Crystal, Symmetry, Method, Result
calcium disilicide (CaSi2), "I4/mmm, no. 139", MACE-MPA-0 (machine-learned potential), conventional cell volume 143.7 Å³; number of atoms in the cell 6
ScLa5O9, "R3, no. 146", DFT-PBE, conventional cell volume (hexagonal axes) 733.8 Å³; number of formula units Z 3; volume per atom 16.31 Å³